Calculated properties

r²SCAN predicts that AlN (#225) has an energy above hull of 169 meV/atom, a cohesive energy of 5.65 eV/atom and a density of 4.14 g/cm³. Measurements on AlN (P63mc) find a cohesive energy of 267 kcal/mol, or 5.79 eV per atom (four-coordinate structure). Measurements on AlN (wurtzite, P63mc) find a density of 3.26 g/cm³ (300 K).
r²SCAN predicts that olivine-type ZnTm2S4 (remark: 4f levels left out) has an energy above hull of 10 meV/atom and a density of 5.47 g/cm³. Measurements on it find a density of 5.43 g/cm³ (olivine type).
r²SCAN+rVV10 gives InYTe2 (#10) an energy above hull of 51 meV/atom, a cohesive energy of 4.11 eV/atom, a density of 5.54 g/cm³ and a formation energy with spin-orbit coupling of -1.102 eV/atom.
r²SCAN gives KZrF5·H2O (#14) an energy above hull of 1 meV/atom, a cohesive energy of 4.85 eV/atom and a density of 3.23 g/cm³.
r²SCAN+rVV10 gives C2H6N4S2 (#15) an energy above hull of 111 meV/atom, a cohesive energy of 4.05 eV/atom and a density of 1.66 g/cm³.
r²SCAN gives Li3AgPu2Se6 (C2/m) an energy above hull of 26 meV/atom, a cohesive energy of 3.79 eV/atom, a density of 6.61 g/cm³ and a formation energy with spin-orbit coupling of -1.365 eV/atom.
r²SCAN+rVV10 gives RaH2Cl4 (#70) an energy above hull of 59 meV/atom, a cohesive energy of 3.23 eV/atom, a density of 3.33 g/cm³ and a formation energy with spin-orbit coupling of -1.574 eV/atom.
r²SCAN+rVV10 predicts that Ag3TeS3Cl (#160) has an energy above hull of 2 meV/atom, a cohesive energy of 3.05 eV/atom, a density of 4.93 g/cm³ and a formation energy with spin-orbit coupling of -0.224 eV/atom.
r²SCAN+U gives double perovskite CrMn2SbO6 an energy above hull of 31 meV/atom, a density of 5.92 g/cm³ and a formation energy with spin-orbit coupling of -1.996 eV/atom.
r²SCAN+rVV10 gives C14H14O4 (#2) an energy above hull of 174 meV/atom, a cohesive energy of 5.04 eV/atom and a density of 1.55 g/cm³.
r²SCAN gives CdLiKO2 (#12) an energy above hull of 7 meV/atom, a cohesive energy of 3.33 eV/atom and a density of 4.33 g/cm³.
r²SCAN gives VCrLi4Te2O12 (#1) an energy above hull of 56 meV/atom, a cohesive energy of 4.54 eV/atom, a density of 4.96 g/cm³ and a formation energy with spin-orbit coupling of -1.875 eV/atom.
r²SCAN+rVV10 gives OsLa7Cl12 (#148) an energy above hull of 82 meV/atom, a cohesive energy of 4.99 eV/atom, a density of 4.10 g/cm³ and a formation energy with spin-orbit coupling of -2.296 eV/atom.
r²SCAN+rVV10 predicts that Sc2CuNaCl8 (#2) has an energy above hull of 53 meV/atom, a cohesive energy of 4.10 eV/atom and a density of 2.65 g/cm³.
r²SCAN+rVV10 predicts that Nb3SeI6Cl (#156) has an energy above hull of 40 meV/atom, a cohesive energy of 3.83 eV/atom, a density of 5.75 g/cm³ and a formation energy with spin-orbit coupling of -0.816 eV/atom.
r²SCAN+rVV10 predicts that Ta2MnS6 (#2) has an energy above hull of 31 meV/atom, a cohesive energy of 5.34 eV/atom, a density of 5.31 g/cm³ and a formation energy with spin-orbit coupling of -1.049 eV/atom.
r²SCAN+rVV10 predicts that Ba2NiZn (R3m) has an energy above hull of 43 meV/atom, a cohesive energy of 2.85 eV/atom and a density of 4.78 g/cm³.
r²SCAN+U gives USr2KO5 (#71) an energy above hull of 50 meV/atom and a density of 5.48 g/cm³.
r²SCAN+U+rVV10 predicts that HgCuRb2Br6 (#14) has an energy above hull of 11 meV/atom, a density of 4.84 g/cm³ and a formation energy with spin-orbit coupling of -1.102 eV/atom.
r²SCAN+rVV10 gives C15H12BrNO2S (#2) an energy above hull of 233 meV/atom, a cohesive energy of 5.08 eV/atom and a density of 1.73 g/cm³.
r²SCAN+rVV10 gives Al2Te3 (R3) an energy above hull of 60 meV/atom, a cohesive energy of 3.47 eV/atom, a density of 4.59 g/cm³ and a formation energy with spin-orbit coupling of -0.456 eV/atom. In the lab, Al2Te3 (defect wurtzite) shows a density of 4.5 g/cm³. In the lab, Al2Te3 (phase not stated) shows a cohesive energy of 3.36 eV per atom (heats of formation) and a formation enthalpy of -76.2 kcal/mol (298 K, calorimetry).
r²SCAN+rVV10 gives Na(O2)F2 (P-1) an energy above hull of 36 meV/atom, a cohesive energy of 2.94 eV/atom and a density of 2.51 g/cm³.
r²SCAN+rVV10 predicts that K3RbCs2I6 (#12) has an energy above hull of 21 meV/atom, a cohesive energy of 2.87 eV/atom, a density of 3.53 g/cm³ and a formation energy with spin-orbit coupling of -1.698 eV/atom.
r²SCAN+rVV10 gives ZnHoCsTe3 (#63) (remark: 4f levels left out) an energy above hull of 0.0 meV/atom, a density of 5.86 g/cm³ and a formation energy with spin-orbit coupling of -1.291 eV/atom. Measurements on it find a density of 5.847 g/cm³ (orthorhombic, 153 K, calculated from X-ray cell).